Ag2CdSnSe4 (space group Pmn21) was studied in r2SCAN, where its unit-cell volume (Z = 2) equals 448.2 Å³. Mg5Ag9 (space group Cm) was studied in LDA, where its unit cell volume equals 463.7 Å³, its number of atoms in the cell equals 28 and its volume per atom equals 16.56 Å³. Within r2SCAN+rVV10, monoclinic Rb2SiSe3 (space group C2/m, no. 12) is found to have a unit cell volume of 784.1 Å³ and a number of formula units Z of 4. Within HSE06, KGaSi2S6 (space group P1) is found to have a unit-cell volume of 236.5 Å³ and a number of formula units Z of 1. monoclinic CaAu4Ge2 (space group C2/m, no. 12) was studied in r2SCAN, where its unit-cell volume equals 288.5 Å³ and its number of formula units Z equals 2. monoclinic BaNi2Sb2 (space group C2/m, no. 12) was studied in r2SCAN, where its unit cell volume (10 atoms) equals 232.0 Å³. Within r2SCAN, Ni3C (space group R-3c) is found to have a conventional cell volume (hexagonal axes) of 229.9 Å³ and a number of atoms in the cell of 24. HT-LiCoO2 was studied in MACE-MPA-0 (machine-learned potential), where its cell volume V (hexagonal axes, Z = 3) equals 102.0 Å³. chalcopyrite ZnGeN2 was studied in r2SCAN, where its unit cell volume (Z = 4) equals 181.8 Å³. monoclinic LaAlSiS5 (space group P21/c, no. 14) was studied in r2SCAN+rVV10, where its unit-cell volume (32 atoms) equals 679.0 Å³. Within PBE+D3(BJ), TiMo3S6Se2 (space group Cm) is found to have a volume of the conventional unit cell (Z = 2) of 424.5 Å³. monoclinic CaTi(PO4)2 (space group C2/c, no. 15) was studied in r2SCAN, where its cell volume V equals 582.2 Å³, its number of formula units Z equals 4 and its volume per atom equals 12.13 Å³.